First-principles data

[LDA] cubic Rb2AgBiCl6 (rubidium silver bismuth chloride) (space group Fm-3m, cubic), on the lattice of Cs2AgBiCl6: theoretical smallest direct gap = 2.598 eV
[LDA] monoclinic Mg3Al2N4 (space group C2/c, monoclinic), -1.2% uniaxial strain along [100]: theoretical smallest direct gap = 2.914 eV
[r2SCAN] tetragonal B2NAs (space group P-4m2, tetragonal), +1% biaxial strain in the (100) plane (remark: doubtful: the gap is so narrow that the bands may be crossed or inverted): theoretical smallest direct gap = 0.113 eV
[LDA] WGeSiO6 (space group P2), +2% biaxial strain in the (001) plane: theoretical smallest direct gap = 0.614 eV